KGe3As3 (space group Pnma, #62) by DFT-r2SCAN → theoretical density 4.24 g/cm³, decomposition energy (negative if stable) 18 meV/atom, crystal binding energy relative to isolated atoms 3.27 eV/atom
LaGe (space group Cmcm) by DFT-r2SCAN → theoretical density 6.50 g/cm³, decomposition energy (negative if stable) -11 meV/atom, DOS at the Fermi level 0.62 per eV per atom
InS (space group Cmcm, #63) by DFT-PBEsol → theoretical density 5.580 g/cm³, mean nearest-neighbour distance 2.804 Å, unit cell dimension a 3.799 Å, b-axis length 6.580 Å, unit-cell edge length c 6.994 Å, ⟨d⟩ from the In site to its 6 NNs 2.805 Å; vs measured: InS (Pnnm): density = 5.18 g/cm³
Cu2V3Sb(PO4)6 (space group P1, #1) by r2SCAN+U → theoretical density 3.61 g/cm³
Hf4Nb8InSi12Sb8Te4 (space group Cmmm, #65) by r2SCAN+rVV10 → theoretical density 7.61 g/cm³, decomposition energy (negative if stable) 38 meV/atom, crystal binding energy relative to isolated atoms 5.26 eV/atom, DOS at the Fermi level 0.24 per eV per atom
CoInAl4 (space group Pm, #6) by DFT-PBEsol → theoretical density 4.615 g/cm³, mean nearest-neighbour distance 2.507 Å, unit cell dimension a 5.917 Å, b-axis length 2.880 Å, unit-cell edge length c 5.948 Å, β (conventional cell) 90.40 deg
Mg3Ni20As6 (space group Fm-3m) by DFT-r2SCAN → theoretical density 7.72 g/cm³, decomposition energy (negative if stable) 67 meV/atom, crystal binding energy relative to isolated atoms 4.15 eV/atom, DOS at the Fermi level 0.26 per eV per atom
CaLa8Y2 (space group C2/m, #12) by DFT-r2SCAN → theoretical density 5.32 g/cm³
ScHfC2N5 (space group P-1, #2) by r2SCAN+rVV10 → theoretical density 5.68 g/cm³, decomposition energy (negative if stable) 78 meV/atom, crystal binding energy relative to isolated atoms 6.58 eV/atom
Cs6PdGe2S8 (space group P-1) by rev-vdW-DF2 → theoretical density 3.90 g/cm³, decomposition energy (negative if stable) 5 meV/atom
non-crystalline Si16.9Al13Mg8.4O61.7 by a learned potential → mass per unit volume 2.582 g/cm³, number density n 77.111 atoms/nm³, average cation CN 4.272
Hf2ZnAl3 (space group R-3m, #166) by DFT-r2SCAN → theoretical density 8.30 g/cm³, decomposition energy (negative if stable) -27 meV/atom, crystal binding energy relative to isolated atoms 4.66 eV/atom, DOS at the Fermi level 0.33 per eV per atom
In2TeSe4 (space group C2/m) by r2SCAN+rVV10 → theoretical density 5.55 g/cm³, decomposition energy (negative if stable) 16 meV/atom, crystal binding energy relative to isolated atoms 3.12 eV/atom
amorphous Ge32As7Se61 by r2SCAN+rVV10 (remark: a learned potential made the glass) → density (d) 4.291 g/cm³, Young's modulus E 17.899 GPa, average atomic coordination 2.683, avg. bond length 2.396 Å, formation energy E_f -0.175 eV/atom
Ce5C2Br9 (space group Pnma) by r2SCAN+U → theoretical density 5.12 g/cm³
BaAg3Ge (space group I4mm) by DFT-PBEsol → theoretical density 7.713 g/cm³, mean nearest-neighbour distance 2.751 Å, unit cell dimension a 4.763 Å, unit-cell edge length c 10.13 Å, ⟨d⟩ from the Ge site to its 5 NNs 2.585 Å
NaZnMoO4(OH) (space group Pnma, #62) by DFT-r2SCAN → theoretical density 3.99 g/cm³; vs measured: density = 3.965 g/cm³ (single crystal, calculated from lattice parameters, X-ray)
GdY2Ni9 (space group R-3m) by DFT-r2SCAN → theoretical density 8.44 g/cm³, decomposition energy (negative if stable) 1 meV/atom, crystal binding energy relative to isolated atoms 4.85 eV/atom, DOS at the Fermi level 0.73 per eV per atom
ThNi2H6 (space group P-62m, #189) by DFT-r2SCAN → theoretical density 8.17 g/cm³, decomposition energy (negative if stable) 305 meV/atom, crystal binding energy relative to isolated atoms 3.35 eV/atom, DOS at the Fermi level 0.39 per eV per atom
MgZr4N5 (space group I4/m, #87) by DFT-PBEsol → theoretical density 6.61 g/cm³, decomposition energy (negative if stable) 8 meV/atom, DOS at the Fermi level 0.21 per eV per atom
AlTi2N3 (space group P63/mmc, #194) by DFT-r2SCAN → theoretical density 4.94 g/cm³, decomposition energy (negative if stable) 212 meV/atom, crystal binding energy relative to isolated atoms 6.18 eV/atom, DOS at the Fermi level 0.23 per eV per atom
Sr2Cu2O5 (space group Pbam, #55) by DFT-r2SCAN → theoretical density 5.75 g/cm³, decomposition energy (negative if stable) 55 meV/atom, crystal binding energy relative to isolated atoms 4.61 eV/atom, DOS at the Fermi level 0.24 per eV per atom
SrAg2O2 (space group I41/amd) by DFT-r2SCAN → theoretical density 6.68 g/cm³, decomposition energy (negative if stable) 49 meV/atom, crystal binding energy relative to isolated atoms 3.92 eV/atom
MgAu2O4 (space group P21/c, #14) by DFT-r2SCAN → theoretical density 9.35 g/cm³, decomposition energy (negative if stable) -22 meV/atom, crystal binding energy relative to isolated atoms 3.82 eV/atom
BaCrWO6 (space group C2) by r2SCAN+U → theoretical density 5.95 g/cm³
MnNb7S4 (space group P4mm, #99) by r2SCAN+rVV10 → theoretical density 6.88 g/cm³, decomposition energy (negative if stable) 98 meV/atom, crystal binding energy relative to isolated atoms 5.99 eV/atom, DOS at the Fermi level 0.58 per eV per atom
a-WZr (atomic ratio W:Zr = 71:29) by DFT-r2SCAN (remark: a learned potential made the glass; some cells are partly ordered) → mass per unit volume 14.2 g/cm³
A15 Nb3Sn, -2% biaxial strain in the (110) plane by DFT-r2SCAN → theoretical density 8.979 g/cm³, mean nearest-neighbour distance 2.687 Å, minimum distance from Nb to its nearest neighbors 2.599 Å, distance from niobium to the furthest atom in its first coordination sphere 3.353 Å, relative change in the (110) interplanar spacing 2.571 %; vs measured: unstrained Nb3Sn (Pm-3n): density = 8.91 g/cm³ (x-ray lattice parameters)
non-crystalline Si26.1Al11.2O50.2N12.5 by r2SCAN+rVV10 (remark: a learned potential made the glass) → density (d) 2.547 g/cm³, Young's modulus E 100.478 GPa, mean coordination of the cations 4.013, avg. bond length 1.695 Å, formation energy E_f -2.559 eV/atom
LiMnP2O7 (space group P21, #4) by r2SCAN+U → theoretical density 3.03 g/cm³, decomposition energy (negative if stable) -8 meV/atom
non-crystalline Zr16Hf12.8Mg6.8O64.4 by r2SCAN+rVV10 (remark: a learned potential made the glass) → mass per unit volume 6.73 g/cm³
non-crystalline In31Zn5.2Ge4O59.8 by r2SCAN+rVV10 (remark: a learned potential made the glass) → mass per unit volume 6.49 g/cm³